First-principles data

AgBiO8W2 [C2/m], gap: HSE06, wavelength: 589, thickness: 500 / r²SCAN with spin-orbit coupling, by independent particles and with the shift to HSE06's gap, at long wavelengths / zero-frequency IPA refractive index n(0) including spin–orbit interaction 2.29 / long-wavelength birefringence in the independent-particle approximation with spin-orbit coupling 0.112